{"compound": "Gd2ZrO5", "space_group": "Cmcm", "system": "at 600 K", "method": "r2SCAN", "lattice thermal conductivity [W/(m K)]": 4.4, "isotopically pure lattice thermal conductivity [W/(m K)]": 4.4, "lattice thermal conductivity in 100 nm grains [W/(m K)]": 3.3, "lattice thermal diffusivity [mm²/s]": 1.8, "isochoric heat capacity [MJ/(m³ K)]": 2.41, "heat capacity weighted anharmonic linewidth percent of frequency": 4.8}
{"compound": "SrFe2(P2O7)2", "space_group": "P-1", "system": "at 300 K", "method": "r2SCAN+U", "lattice thermal conductivity [W/(m K)]": 2.6, "isotopically pure lattice thermal conductivity [W/(m K)]": 2.6, "lattice thermal conductivity in 100 nm grains [W/(m K)]": 2.2, "lattice thermal diffusivity [mm²/s]": 1.2, "isochoric heat capacity [MJ/(m³ K)]": 2.19, "heat capacity weighted anharmonic linewidth percent of frequency": 2.3}